DFT results

formula & symmetry & theory & result \\
\hline
La2Zr2O7 & Fd-3m & DFT-r2SCAN & root-mean-square displacement of La along one axis at 298 K 0.081 Å; root-mean-square displacement of Zr along one axis at 298 K 0.061 Å; root-mean-square displacement of O along one axis at 298 K 0.082 Å \\
Li₄CrMoO₆ & #5 & r2SCAN+U & mean atomic volume 9 A^3/atom \\